VPd5Se in #123, double counting: fixed, bands: pbesol, kelvin: 600 by PBEsol+DMFT at 600 K with a fixed double counting, paramagnetic → paramagnetic DMFT band gap 0.0 eV, DMFT quasiparticle mass enhancement m*/m_b 2.50, Sommerfeld coefficient γ per formula unit from DMFT 62.4 mJ/(mol K²), largest persistent on-site moment along one axis in the paramagnetic DMFT solution 1.88 Bohr magnetons, maximum root-mean-square z component of the instantaneous local moment in DMFT 2.48 Bohr magnetons
AgPd3Zn2Si4 in #5 by PET-OMAD-S (machine-learned potential) → shear modulus (VRH average) 41.40 GPa, Hill-averaged Young's modulus 111.5 GPa, highest Γ-point phonon frequency of the simulation cell 428.3 cm^-1, enthalpy of mixing ΔH_mix from the C2/m end members Pd2ZnSi2 and Ag2ZnSi2 0.914 meV atom⁻¹, Poisson's ratio (Voigt–Reuss–Hill average) 0.347, polycrystalline P-wave velocity 5.059 km s⁻¹
GdMnSi in P4/nmm by r2SCAN → interband ε_2 at 3 eV 12, interband ε_2 at 5 eV 8.9
Lu2OsAl3 in #166, (20-25) surface by r2SCAN → surface energy 1.8 J/m2
Ag2MgSiS4 in I-42m by r2SCAN (remark: signs depend on the cell's orientation) → Pockels coefficient r41 1.59 pm/V, Pockels coefficient r63 0.76 pm/V
SrCuAlSe3 in #11 by r2SCAN → clamped-ion dielectric permittivity ε(∞) 6.95, ionic permittivity 9.37, refraction index 2.64, birefringence 0.265, reflectance in the transparent region below the gap 0.203, electronic polarizability 21.2 Å³ per formula unit
Hf2GaN in #160 by HSE06 → formation energy per atom -1.1 eV atom⁻¹
ordered Mg0.25Cd0.75S in #160, biaxially strained by -1.5% in the (10-10) plane by PET-OMAD-S (machine-learned potential) → volume per atom 24 Å^3/atom